First-principles data

Formula & Space group & Theory & Optical birefringence at λ = 589 nm (provided ħω is below the direct bandgap) & Real part of the refractive index at 589 nm (provided the direct gap exceeds the photon energy) \\
\hline
F$_9$Hg$_6$TaTe$_4$ & R3 & r2SCAN with independent particles and HSE06's gap, at 589 nm & 0.011 & 2.10 \\
HgCd2Br6 & C222 & r2SCAN+rVV10 with independent particles and HSE06's gap, at 589 nm & 0.044 & 2.04 \\
Nb$_2$O$_{12}$Ti$_3$Zn & Cmmm & r2SCAN with independent particles and HSE06's gap, at 589 nm & 0.253 & 2.51 \\
Cu2ZnSiS4 & Pmn21 & r2SCAN with independent particles and HSE06's gap, at 589 nm & 0.091 & 2.62 \\
Zn2NCl & Pna21 & r2SCAN+rVV10 with independent particles and HSE06's gap, at 589 nm & 0.045 & 2.11 \\
F$_3$Sn & Fm$\bar{3}$m & r2SCAN+rVV10 with independent particles and HSE06's gap, at 589 nm & 0.000 & 1.59 \\
HfZrO2Se2 & P21 & r2SCAN with independent particles and HSE06's gap, at 589 nm & 0.021 & 2.87 \\
BaN$_4$Na$_2$Ti$_2$ & I4$_1$/acd & r2SCAN with independent particles and HSE06's gap, at 589 nm & 0.106 & 2.52 \\
delafossite AgInO2 & R-3m & r2SCAN+rVV10 with independent particles and HSE06's gap, at 589 nm & 0.112 & 2.24 \\
AgAlTe2 & I-42d & r2SCAN+rVV10 with independent particles and HSE06's gap, at 589 nm & 0.025 & 3.06 \\
triclinic silver dimolybdate & - & r2SCAN with independent particles and HSE06's gap, at 589 nm & 0.132 & 2.50 \\
Br$_2$CdSSn & Cmcm & r2SCAN+rVV10 with independent particles and HSE06's gap, at 589 nm & 0.086 & 2.54 \\
Rb2OTe & P31m & r2SCAN with independent particles and HSE06's gap, at 589 nm & 0.056 & 2.07 \\
Al$_3$Cd$_2$O$_6$ & I$\bar{4}$3m & r2SCAN with independent particles and HSE06's gap, at 589 nm & 0.000 & 1.93 \\
Ba$_2$MgMoN$_4$ & P2$_1$ & r2SCAN with independent particles and HSE06's gap, at 589 nm & 0.048 & 2.45 \\
rubidium tin bromide & R3c & r2SCAN+rVV10 with independent particles and HSE06's gap, at 589 nm & 0.119 & 2.26 \\
tritin tetroxide & Aea2 & r2SCAN with independent particles and HSE06's gap, at 589 nm & 0.116 & 2.42 \\
P$_2$Se$_6$Sr$_2$ & P2$_1$/c & r2SCAN with independent particles and HSE06's gap, at 589 nm & 0.093 & 2.55 \\
HgNbO3 & P21/c & r2SCAN with independent particles and HSE06's gap, at 589 nm & 0.293 & 2.53 \\
SrCa2Mg6N6 & P-31m & r2SCAN with independent particles and HSE06's gap, at 589 nm & 0.096 & 2.33 \\